{"formula": "Sr2P4O12·6H2O", "sg": "P-1", "case": "mobile electrons", "xc": "r²SCAN + SOC", "thermoelectric power (TEP) at room temperature with doping of 1e+18 per cubic centimetre [μV/K]": -408, "thermoelectric power (TEP) at room temperature with doping of 1e+19 per cubic centimetre [μV/K]": -217, "thermoelectric power (TEP) at room temperature with doping of 1e+20 per cubic centimetre [μV/K]": -70}
{"formula": "Sc2TiO", "sg": "P63/mmc", "case": "+1% biaxial strain in the (0001) plane", "xc": "r²SCAN", "out-of-plane strain ε⊥ for the (0001) orientation [%]": -0.396}